Calculated properties

| Compound | Symmetry | Functional | Absorption cross section per particle volume (C$_{abs}$/V) for a small sphere immersed in water, 400 to 700 nm [μm²/μm³] | Absorption cross section per particle volume (C$_{abs}$/V) for a small sphere immersed in water, 700 to 1350 nm [μm²/μm³] |
|---|---|---|---|---|
| Ti4SbAsN2 | P-6m2 | r²SCAN | 16 | 4.6 |
| Y₄AuTe₂S | P2/m, monoclinic | r²SCAN+rVV10 | 19 | 12 |
| Sc8As3P3S | R-3m | r²SCAN | 14 | 7.4 |
| intermetallic CaMg$_{13}$ | #226 | r²SCAN | 7.8 | 1.8 |
| Pt8Zn2Al | C2/m | r²SCAN | 14 | 3.5 |
| TmNiGe2 | Cmcm | r²SCAN | 15 | 6.8 |
| La$_4$As$_3$Se | #47 | r²SCAN+rVV10 | 9.8 | 6.6 |
| DyAgSn | P63mc | r²SCAN | 13 | 2.7 |
| lanthanum magnesium gallium germanide LaMg$_2$GaGe | #107 | r²SCAN | 15 | 6.6 |
| iridium niobium sulfide IrNb$_3$S$_6$ | #182 | r²SCAN | 11 | 4.8 |
| scandium zirconium aluminum carbide ScZr$_2$AlC | #123 | r²SCAN | 9.1 | 3.6 |
| intermetallic Mg$_8$IrPt$_2$ | #12 | r²SCAN | 21 | 3.8 |